* thallium antimony telluride (TlSbTe2) in C2/c, No. 15: r2SCAN+rVV10 unit-cell volume 562.1 Å³, number of atoms in the cell 16, volume per atom 35.13 Å³
* PtAuPd2Zn4 in Pmmm, No. 47: PBEsol unit-cell volume 113.5 Å³, number of formula units Z 1
* TiMo3Se7Te in P3m1, No. 156: rev-vdW-DF2 unit-cell volume (12 atoms) 256.4 Å³
* tin telluride (SnTe) in R3m, No. 160: r2SCAN+rVV10 unit-cell volume (hexagonal axes, Z = 3) 191.6 Å³
* InScO3 in R-3, No. 148: MACE-MPA-0 (machine-learned potential) unit-cell volume (hexagonal axes, 30 atoms) 379.0 Å³
* Cs2LiGaCl6 in P-3m1, No. 164: PBEsol unit-cell volume (10 atoms) 267.2 Å³, volume per atom 26.72 Å³
* Ba4InO in Cmcm, No. 63: rev-vdW-DF2 unit-cell volume (24 atoms) 874.6 Å³
* FePd2Pt in P4/mmm, No. 123: HSE12 unit-cell volume 58.11 Å³, number of formula units Z 1
* MgRuCuGa in Pmmm: r2SCAN unit-cell volume (4 atoms) 55.20 Å³
* Al6C3N2 in R-3m, No. 166: r2SCAN unit-cell volume (hexagonal axes, 33 atoms) 356.4 Å³
* Sc(AsF6)F2 in P-1: HSE06+D3 unit-cell volume (20 atoms) 320.6 Å³
* GdFeO3-type bismuth manganite: r2SCAN+U unit-cell volume 242.2 Å³, number of atoms in the cell 20
* Tl2CdI2Cl2 in I4/mmm: r2SCAN+rVV10 unit-cell volume (Z = 2) 462.6 Å³
* iron oxyfluoride (FeOF) in Pmn2_1, No. 31: r2SCAN+U+rVV10 unit-cell volume (Z = 2) 65.70 Å³, volume per atom 10.95 Å³
* SnGe3 in P3m1, No. 156: PET-OMAD-S (machine-learned potential) unit-cell volume 102.7 Å³, number of formula units Z 1
* WMoC in P-3m1: r2SCAN+SOC unit-cell volume (Z = 2) 75.00 Å³, volume per atom 12.50 Å³
* SnSi3O8 in P3, No. 143: PBE unit-cell volume 215.3 Å³, number of formula units Z 1
* SrTc2O6 in P4_2/mnm, No. 136: r2SCAN unit-cell volume (Z = 2) 224.6 Å³, volume per atom 12.48 Å³
* WNb2 in P-3m1: LDA unit-cell volume 49.46 Å³, number of atoms in the cell 3, volume per atom 16.49 Å³
* Sn2Ge3Pb3 in Pm, No. 6: SevenNet-0 (machine-learned potential) unit-cell volume (8 atoms) 277.3 Å³
* KNCO in R3m, No. 160: r2SCAN unit-cell volume (hexagonal axes, Z = 3) 237.7 Å³
* Ba3Tb2P4S16 in Pbcn, No. 60: PBEsol unit-cell volume 2419 Å³, number of formula units Z 4
* WHfO4 in Pnc2, No. 30: SevenNet-0 (machine-learned potential) unit-cell volume (Z = 2) 149.8 Å³
* V2IrN in R3m, No. 160: r2SCAN unit-cell volume (hexagonal axes, Z = 3) 134.0 Å³
* SrIn2Ga2 in I4/mmm, No. 139: r2SCAN unit-cell volume (Z = 2) 246.6 Å³, volume per atom 24.66 Å³
* cubic calcium zirconate in Pm-3m, No. 221: SOGGA11-X unit-cell volume (Z = 1) 69.61 Å³
* RuAu6Al in P4/mmm, No. 123: MACE-MPA-0 (machine-learned potential) (remark: doubtful: it relaxed to a cell whose proportions differ from the given one's by over 8%) unit-cell volume (Z = 1) 136.7 Å³, volume per atom 17.08 Å³
* BeHg3S4 in P-43m, No. 215: HISS+SOC unit-cell volume 175.0 Å³, number of atoms in the cell 8
* Hg4ZnSe5 in R3m, No. 160: PET-MAD-S 1.6 (machine-learned potential) unit-cell volume (hexagonal axes, 30 atoms) 849.4 Å³
* Sc5AlN6 in C2/m, No. 12: SevenNet-0+D3(BJ) (machine-learned potential) unit-cell volume 256.4 Å³, number of formula units Z 2, volume per atom 10.68 Å³
* TaCu5 in Cmmm, No. 65: r2SCAN unit-cell volume 152.6 Å³, number of atoms in the cell 12
* copper(II) fluoride (CuF2) in Cmce, No. 64: rVV10 (remark: not the ground state) unit-cell volume (Z = 4) 142.4 Å³, volume per atom 11.86 Å³